Si0.5Ge0.5/Si(111) interface containing Na interstitials, impurity sheet density 0.65×10¹⁴ cm⁻² / r2SCAN (remark: the alloy is an ordered stand-in) / E_seg (from bulk Si) -0.25 eV / energy of segregation to the interface from within Si0.5Ge0.5 -0.02 eV
Cd in place of Al or Ga at the interface of AlN on GaN(0001), 2.85×10¹⁴ per cm² / HSE06 / energy of segregation to the interface from within GaN -0.03 eV / energy of segregation to the interface from within AlN -0.11 eV / partitioning energy (bulk AlN minus bulk GaN) 0.08 eV
TiSi(101)/Si(001) interface with Mo substituted for Ti, impurity sheet density 0.84×10¹⁴ cm⁻² / r2SCAN (remark: an idealized interface; this method failed its lab check) / energy of segregation to the interface from within TiSi -0.14 eV / ΔΦBn (doped − undoped) -0.04 eV
Al in place of Si at the interface of NiSi(010) on Si(001), 1.69×10¹⁴ per cm² / HSE06 (remark: an idealized interface; the same calculation in r2SCAN failed its lab check) / E_seg (from bulk Si) -1.78 eV / energy of segregation to the interface from within NiSi -0.20 eV / solute partitioning energy from silicon into NiSi -1.59 eV / ΔΦBn (doped − undoped) 0.02 eV